Calculations on AgLiCs2BrCl3 [Pmm2, #25] with DFT (PBEsol) yield a volume of the unit cell (Z = 1) of 241.7 Å³.

With vdW-DF-cx, we obtain for FeCoPdCu [Pmmm] a volume of the unit cell (4 atoms) of 48.73 Å³.

With r2SCAN+rVV10, we obtain for RbScC2O6 [R-3m, #166] a volume of the unit cell (hexagonal axes, Z = 3) of 390.0 Å³ and a volume per atom of 13.00 Å³.

Calculations on CaPdO3 [Imma] with r2SCAN meta-GGA yield a volume of the unit cell of 231.4 Å³ and a number of atoms in the cell of 20.

With SevenNet-l3i5 (machine-learned potential), we obtain for Sn4La2NaKO12 [Pmm2, #25] a volume of the unit cell of 271.5 Å³ and a number of formula units Z of 1.

With r2SCAN+rVV10, we obtain for La4AsS2 [Cmcm] a volume of the unit cell of 785.1 Å³, a number of formula units Z of 4 and a volume per atom of 28.04 Å³.

Calculations on ZnPt4Sr2Sb3 [P-4m2, #115] with r2SCAN meta-GGA yield a volume of the unit cell (10 atoms) of 223.5 Å³.

Calculations on Al5W2Nb [P4/mmm, #123] with r2SCAN meta-GGA yield a volume of the unit cell (Z = 1) of 123.4 Å³ and a volume per atom of 15.43 Å³.

Calculations on Xe [Fm-3m] with PET-MAD-S 1.6+D3(BJ) (machine-learned potential) yield a volume of the unit cell (4 atoms) of 235.9 Å³.

Calculations on Sb4O4SeTe [C2/m, #12] with PBE+D3(BJ) yield a volume of the unit cell (Z = 2) of 351.1 Å³ and a volume per atom of 17.55 Å³.

Calculations on RuMg8 [I4/mmm, #139] with r2SCAN meta-GGA yield a volume of the unit cell of 363.6 Å³ and a number of formula units Z of 2.

With r2SCAN+D3(BJ)-ATM, we obtain for TiZnAl [P63/mmc] a volume of the unit cell of 90.70 Å³ and a number of atoms in the cell of 6.

With PET-OMat-S (machine-learned potential), we obtain for ordered Sr0.75Ca0.25O [Pm-3m, #221] a volume of the unit cell (8 atoms) of 134.7 Å³.

With DFT (PBEsol), we obtain for AgTa3 [Pm-3n, #223] a volume of the unit cell (8 atoms) of 139.0 Å³.

Calculations on Ti2N2O [Cmc2_1, #36] with MACE-MPA-0+D3(BJ) (machine-learned potential) yield a volume of the unit cell of 319.7 Å³ and a number of formula units Z of 4.

With DFT (PBEsol), we obtain for GaAl2Cd3Sb3Te3 [Cm, #8] a volume of the unit cell of 751.5 Å³ and a number of formula units Z of 2.

Calculations on Cs2RbP [Fm-3m, #225] with vdW-DF3-opt1 yield a volume of the unit cell of 593.8 Å³ and a number of formula units Z of 4.

With DFT (PBEsol), we obtain for CoTi2Y [P2_1/m, #11] a volume of the unit cell (8 atoms) of 142.6 Å³ and a volume per atom of 17.83 Å³.

Calculations on ilmenite-type NiMnO3 [R-3] with r2SCAN+U yield a volume of the unit cell (hexagonal axes) of 284.1 Å³ and a number of atoms in the cell of 30.

With r2SCAN+rVV10, we obtain for ordered RbI3Br0.5Cl0.5 [P1, #1] a volume of the unit cell of 454.2 Å³ and a number of atoms in the cell of 10.

Calculations on CoRu7 [P-6m2] with r2SCAN meta-GGA yield a volume of the unit cell of 105.4 Å³, a number of atoms in the cell of 8 and a volume per atom of 13.17 Å³.

Calculations on cubic YKRb2F6 with HSE06 hybrid DFT yield a volume of the unit cell of 828.8 Å³ and a number of formula units Z of 4.

With r2SCAN meta-GGA, we obtain for Ca3Pd2Cu [Pnma] a volume of the unit cell (24 atoms) of 565.0 Å³.

Calculations on MoIn2O6 [P4_2/mnm, #136] with DFT (PBE) yield a volume of the unit cell (Z = 2) of 228.9 Å³.

With r2SCAN meta-GGA, we obtain for PbMg2SiAs4 [I-4, #82] a volume of the unit cell of 419.2 Å³ and a number of atoms in the cell of 16.

Calculations on BaCdSbCl [P4/nmm] with r2SCAN+rVV10 yield a volume of the unit cell (8 atoms) of 238.6 Å³ and a volume per atom of 29.82 Å³.

Calculations on SrBaAsH [P6_3mc, #186] with r2SCAN+rVV10 yield a volume of the unit cell (Z = 2) of 238.9 Å³.

Calculations on EuTl16Al12 [I-43m] with PBE+U yield a volume of the unit cell (58 atoms) of 1497 Å³.

Calculations on GeS2 [Fdd2, #43] with HSE06 hybrid DFT yield a volume of the unit cell (Z = 24) of 2077 Å³.

Calculations on Co2Pt [Cmcm, #63] with EAM (force field) yield a volume of the unit cell of 146.4 Å³ and a number of formula units Z of 4.

Calculations on Zn4Au8Ba [I4/mmm, #139] with r2SCAN meta-GGA yield a volume of the unit cell of 474.0 Å³ and a number of atoms in the cell of 26.

With LAK, we obtain for NaAsS2 [P2_1/c, #14] a volume of the unit cell (Z = 4) of 381.9 Å³.